First-principles data

Compound  Space group  Functional  Result
Tl2CdZnF6  P4/mmm, #123  r2SCAN  unit cell volume (10 atoms) 156.3 Å³
LuPaTc2  Fm-3m, #225  r2SCAN  conventional cell volume (Z = 4) 308.2 Å³; volume per atom 19.26 Å³